First-principles data

| Formula | Symmetry | System | Theory | Net magnetic moment [μB per atom] |
|---|---|---|---|---|
| MnNi$_6$In | P4/mmm, no. 123 | on the lattice of MnPd6In | WC | 0.76 |
| Sc$_2$Au | Pnma, no. 62 | - | r2SCAN | 0.00 |